When cubic Pd2InMg [Fm-3m] is calculated with SevenNet-0 (machine-learned potential), the atomic volume is 17 Å^3/atom.
When monoclinic LiAlSiGeO6 [P2] (+1% biaxial strain parallel to (010)) is calculated with PBEsol, the theoretical energy band gap is 4.3 eV.